[DFT-r2SCAN] Si2O3 (R-3c): net magnetic moment = 0.00 μB/formula unit
[r²SCAN+rVV10] F6PbPt (R-3m, #166): magnetic moment = 0.00 μB/formula unit
[r²SCAN+rVV10] FeCu2Pt (P4/mmm) (remark: another spin order may be lower): total spin moment per formula unit = 3.62 μB
[DFT-r2SCAN] InN4NbW (Imm2, #44): total spin moment per formula unit = 0.00 μB
[DFT-r2SCAN] Hg3Mn4S3Te4 (R3m, #160) (remark: another spin order may be lower): magnetic moment = 19.95 μB per formula unit
[DFT-r2SCAN] Ge4InNi2Tm4 (C2/m, #12) (remark: 4f moments left out): net moment = 0.00 μB/formula unit
[r²SCAN+D4] Bi2Ge3Te6 (Cm): net magnetisation = 0.00 μB per formula unit
[DFT-HSE06] AcO6TaTi (P-31c, #163): net magnetisation = 0.00 μB per formula unit
[DFT-r2SCAN] hexagonal Mn3Ge (P63/mmc): total spin moment per formula unit = 2.6 μB
[r²SCAN+rVV10] LaBiO2Te (I4mm): net moment per formula unit = 0.00 μB
[HSE06+D3] brookite titanium dioxide: net magnetic moment = 0.00 μB per formula unit
[DFT-r2SCAN] Cr4InLiS8 (F-43m, #216): total spin moment = 12.00 μB/formula unit
[DFT-r2SCAN] HfIrNbO8V (Pmmm, #47) (remark: another spin order may be lower): magnetic moment per formula unit = 0.91 μB
[PBE+U] ferrous chloride (FeCl2) (P42/mnm, #136) (remark: not the ground state): total spin moment per formula unit = 4.00 μB
[DFT-r2SCAN] quadruple perovskite Cu3NaO12V4: magnetic moment = 0.00 μB per formula unit
[DFT-r2SCAN] AlMg3Pt2 (Fd-3m, #227): total spin moment per formula unit = 0.00 μB